Computed values

Q: What does r²SCAN give for ordered Sn0.75Ge0.25O2(100) (Cmmm)?
A: The VBM depth below vacuum is 7.91 eV.

Task: estimate the r²SCAN+U+rVV10 result for NH4CoPO4·H2O(100) (Pmn2_1) (top layer O, then 2 H, from the bulk band edges).
Answer: VBM depth below vacuum 6.12 eV

Q: What does HSE06 give for alpha-CaZn2P2O8(001) (top layer O, then Zn, from the bulk band edges)?
A: The VBM depth below vacuum is 9.03 eV.

Task: estimate the r²SCAN+U result for Nb2CoSr3O9(201) (C2/m) (top layer Sr3O3, then CoNb2O6, from the bulk band edges).
Answer: VBM depth below vacuum 3.66 eV

Q: What does r²SCAN give for the (001) surface of Na4CdOF4 (P4/nmm)?
A: The VBM depth below vacuum is 3.81 eV.

Q: What does PBEsol give for a 2D sheet of GaSe2?
A: The VBM depth below vacuum is 4.77 eV.

Task: estimate the HSE06 result for the (-111) surface of C14H20CoCuN4O12 (P-1) (ending in H over H and O, from the bulk band edges).
Answer: VBM depth below vacuum 5.57 eV

Q: What does r²SCAN give for ZnGeN2(100) (P2_1/c) (top layer Zn, then N, from the bulk band edges)?
A: The VBM depth below vacuum is 5.58 eV.

Q: What does r²SCAN+rVV10 give for NH6InP2O6(10-10) (P6_3mc) (top layer O, then HP (out of NH2InP), 2 O, 2 H, NHIn (out of NH2InP), O, 2 O, H and H2P2, from the bulk band edges)?
A: The VBM depth below vacuum is 8.66 eV.

Task: estimate the r²SCAN result for Mn2La2O3Se2(101) (I4/mmm) (top layer La, then O, from the bulk band edges).
Answer: VBM depth below vacuum 2.89 eV

Q: What does r²SCAN give for FeZnLa2O6(10-14) (R-3)?
A: The VBM depth below vacuum is 5.59 eV.

Task: estimate the r²SCAN+U result for SnMnF4(1-11) (P-1) (top layer F, then F and F, from the bulk band edges).
Answer: VBM depth below vacuum 6.51 eV

Q: What does r²SCAN give for the (001) surface of Sr2BN2F (Pnma) (ending in Sr over N, from the bulk band edges)?
A: The VBM depth below vacuum is 4.41 eV.

Q: What does r²SCAN+rVV10 give for the (102) surface of CdIn2SiAs4 (I-42m)?
A: The VBM depth below vacuum is 5.20 eV.

Task: estimate the r²SCAN+rVV10 result for ordered ZnTe0.8Se0.2(11-20) (P3m1).
Answer: VBM depth below vacuum 5.53 eV

Q: What does r²SCAN give for the (0001) surface of SrAg2S2 (P-3m1) (ending in Ag over S, from the bulk band edges)?
A: The VBM depth below vacuum is 5.04 eV.

Q: What does r²SCAN+rVV10 give for PaCl4(112) (I4_1/amd) (top layer Cl, then Cl and Pa, from the bulk band edges)?
A: The VBM depth below vacuum is 5.75 eV.

Q: What does HISS give for NbInO4(110) (C2/m) (11.1 Å film)?
A: The VBM depth below vacuum is 8.65 eV.

Task: estimate the r²SCAN+rVV10 result for the (101) surface of tetragonal CsAuI3 perovskite (I4/mmm) (ending in half a plane of Cs over 2 I, from the bulk band edges).
Answer: VBM depth below vacuum 5.81 eV

Task: estimate the r²SCAN+rVV10 result for Ag4NaF5(001) (I4/m).
Answer: VBM depth below vacuum 5.92 eV

Q: What does r²SCAN give for Y3AsO6(110) (Cmc2_1) (top layer Y, then O, from the bulk band edges)?
A: The VBM depth below vacuum is 5.02 eV.

Q: What does r²SCAN give for Ga2ZnSiAs4(001) (I-42m) (top layer half a layer of Ga, then 2 As, from the bulk band edges)?
A: The VBM depth below vacuum is 4.80 eV.

Task: estimate the r²SCAN+rVV10 result for C14H12CdN8S2(010) (P-1) (top layer H, then H and C, from the bulk band edges).
Answer: VBM depth below vacuum 5.83 eV

Task: estimate the HSE06 result for BiInPd2Ti2(101) (I-42d) (top layer half a layer of Pd, then TiBi, Pd and TiIn, from the bulk band edges).
Answer: VBM depth below vacuum 4.33 eV